film of Ni(001) on Y₂Si₂O₇(110) | r²SCAN+rVV10 with HSE06 band edges | E_c − E_F at the interface 2.57 eV
ZrNi₂Ga on a Si(111) substrate | r²SCAN with HSE06 band edges (remark: this method failed its lab check) | E_c − E_F at the interface 0.49 eV | E_F − E_v at the interface 0.63 eV
P42/mnm RuO2(101) on R-3c GaF3(11-20) | r²SCAN+rVV10 with HSE06 band edges (remark: this method failed a lab check: a barrier's change between two metals on one substrate) | E_c − E_F at the interface 2.40 eV | E_F − E_v at the interface 5.36 eV
Cmcm Hf3AlN(010) on Fm-3m Li2Te(110) | r²SCAN+rVV10 with HSE06 band edges (remark: this method failed a lab check: a barrier's change between two metals on one substrate) | E_c − E_F at the interface 1.09 eV | E_F − E_v at the interface 1.83 eV
trigonal Ta₂C(01-11)/monoclinic SrBi₂O₄(100) interface | r²SCAN+rVV10 with HSE06 band edges (remark: this method failed a lab check: a barrier's change between two metals on one substrate) | E_c − E_F at the interface 0.18 eV | E_F − E_v at the interface 3.35 eV
trigonal Ti₃O(0001)/zinc-blende AlSb(111)A interface, coincidence cell 2 | r²SCAN+rVV10 with HSE06 band edges (remark: this method failed a lab check: a barrier's change between two metals on one substrate) | E_c − E_F at the interface 0.714 eV | E_F − E_v at the interface 0.840 eV
monolayer WSi2N4 on CoSi2(111) | r²SCAN+rVV10 with HSE06 band edges (remark: this method failed a lab check: a barrier's change between two contacts, against spectra) | E_c − E_F at the interface 1.88 eV | E_F − E_v at the interface 0.815 eV
Mo₂C on a ZnS(110) substrate | r²SCAN with HSE06 band edges (remark: this method failed a lab check: a barrier's change between two contacts on one III–V crystal; this method failed a lab check: a barrier's change between two nitrides or other such compounds on Si or Ge) | E_c − E_F at the interface 1.68 eV | E_F − E_v at the interface 1.68 eV